Simulation summary

CsCl-type PdLu in Pm-3m, No. 221
functional: DFT-r2SCAN
states at the Fermi level per eV per atom of its element (Lu 5d): 0.59
states at the Fermi level per eV per atom of its element (Lu 4f): 0.001
states at the Fermi level per eV per atom of its element (Pd 4d): 0.17

FeCu5Y2Ba4O14 in Cmmm, No. 65
functional: r2SCAN+U
states at the Fermi level per eV per atom of its element (Ba 5d): 0.013
states at the Fermi level per eV per atom of its element (Y 4d): 0.007
states at the Fermi level per eV per atom of its element (Cu 3d): 0.14
states at the Fermi level per eV per atom of its element (Fe 3d): 0.091
states at the Fermi level per eV per atom of its element (O 2p): 0.24

Ga5Pt3Ba in Cmcm, No. 63
functional: DFT-r2SCAN
states at the Fermi level per eV per atom of its element (Ba 5d): 0.44
states at the Fermi level per eV per atom of its element (Pt 5d): 0.24
states at the Fermi level per eV per atom of its element (Ga 4s): 0.059
states at the Fermi level per eV per atom of its element (Ga 4p): 0.32

Ir2Zr3Sc in Pmc21, No. 26
functional: DFT-r2SCAN
states at the Fermi level per eV per atom of its element (Sc 3d): 0.74
states at the Fermi level per eV per atom of its element (Zr 4d): 0.86
states at the Fermi level per eV per atom of its element (Ir 5d): 0.23

ZnPtIr2Mg2Y3 in Amm2, No. 38
functional: DFT-r2SCAN
states at the Fermi level per eV per atom of its element (Y 4d): 0.80
states at the Fermi level per eV per atom of its element (Ir 5d): 0.38
states at the Fermi level per eV per atom of its element (Pt 5d): 0.14
states at the Fermi level per eV per atom of its element (Zn 3d): 0.009

RhCu2SeS2 in C2/m, No. 12
functional: DFT-r2SCAN
states at the Fermi level per eV per atom of its element (Cu 3d): 0.46
states at the Fermi level per eV per atom of its element (Rh 4d): 0.59
states at the Fermi level per eV per atom of its element (Se 4p): 0.34
states at the Fermi level per eV per atom of its element (S 3p): 0.80

Ga5Ru6Nb in Cmmm, No. 65
functional: DFT-r2SCAN
states at the Fermi level per eV per atom of its element (Nb 4d): 0.21
states at the Fermi level per eV per atom of its element (Ru 4d): 1.12
states at the Fermi level per eV per atom of its element (Ga 4s): 0.016
states at the Fermi level per eV per atom of its element (Ga 4p): 0.12

Ir4AlB3 in Pmmm
functional: DFT-r2SCAN
states at the Fermi level per eV per atom of its element (Ir 5d): 0.26
states at the Fermi level per eV per atom of its element (Al 3p): 0.067
states at the Fermi level per eV per atom of its element (B 2p): 0.097

AuCuO2 in R-3m, No. 166
functional: DFT-r2SCAN
states at the Fermi level per eV per atom of its element (Cu 3d): 0.15
states at the Fermi level per eV per atom of its element (Au 5d): 0.26
states at the Fermi level per eV per atom of its element (O 2p): 0.11

Bi5MnNd3 in P63/mcm, No. 193
functional: r2SCAN+rVV10
states at the Fermi level per eV per atom of its element (Nd 5d): 0.32
states at the Fermi level per eV per atom of its element (Mn 3d): 0.19
states at the Fermi level per eV per atom of its element (Bi 6s): 0.014
states at the Fermi level per eV per atom of its element (Bi 6p): 0.39

Zn4Pd5Fe in P4/mmm, No. 123
functional: DFT-r2SCAN
states at the Fermi level per eV per atom of its element (Fe 3d): 1.01
states at the Fermi level per eV per atom of its element (Pd 4d): 0.14
states at the Fermi level per eV per atom of its element (Zn 3d): 0.006

Ba2Au3Sn6 in P-62m
functional: DFT-r2SCAN
states at the Fermi level per eV per atom of its element (Ba 5d): 0.35
states at the Fermi level per eV per atom of its element (Au 5d): 0.087
states at the Fermi level per eV per atom of its element (Sn 5s): 0.075
states at the Fermi level per eV per atom of its element (Sn 5p): 0.32

Hf2Mn2Si2C in C2/m
functional: DFT-r2SCAN
states at the Fermi level per eV per atom of its element (Hf 5d): 0.43
states at the Fermi level per eV per atom of its element (Mn 3d): 0.78
states at the Fermi level per eV per atom of its element (Si 3p): 0.11
states at the Fermi level per eV per atom of its element (C 2p): 0.12

Mg4Sc in I4/m, No. 87
functional: DFT-r2SCAN
states at the Fermi level per eV per atom of its element (Sc 3d): 1.65

CuMg14Ca in Amm2, No. 38
functional: DFT-r2SCAN
states at the Fermi level per eV per atom of its element (Ca 3d): 0.85
states at the Fermi level per eV per atom of its element (Cu 3d): 0.060

Cu4MnSc in F-43m, No. 216
functional: DFT-r2SCAN
states at the Fermi level per eV per atom of its element (Sc 3d): 0.80
states at the Fermi level per eV per atom of its element (Mn 3d): 0.52
states at the Fermi level per eV per atom of its element (Cu 3d): 0.16